CoAl$_{2}$O$_{4}$ spinel; DFT-PBEsol; total magnetic moment per formula unit 0.00 μB